According to r²SCAN+rVV10, Ba$_{4}$NbBi$_{4}$ [P4$_{2}$/nmc, No. 137] has a net magnetisation per formula unit of 1.00 Bohr magnetons.
At the r²SCAN level, Hf$_{2}$Te [P4/nmm, No. 129] shows a net magnetisation per formula unit of 0.00 Bohr magnetons.